Computed values

We ran r2SCAN meta-GGA on trigonal Cr₆C₂N (P3̄1m) and found that its unscreened plasma frequency is 2.17 eV, its Fermi velocity v_F (rms) is 1.96 ×10⁵ m/s, its electrical resistivity times electron MFP is 22.5 ×10⁻¹⁶ Ω m², its minimum unscreened plasma frequency is 2.06 eV, its maximum plasma frequency is 2.36 eV and its ρ_0λ along the best axis is 20.3 ×10⁻¹⁶ Ω m².